compound  space group  theory  energy above the convex hull [meV/atom]  cohesive energy (E_coh) [eV/atom]  density of states at the Fermi energy [per eV per atom]  bare Sommerfeld coefficient [mJ/(mol K²)]  density [g/cm³]  formation energy per atom including spin-orbit coupling [eV/atom]
Ca₂CuHfSe₅  Cmc2₁  r²SCAN  84  4.52  0.34  7.29  5.70  -1.512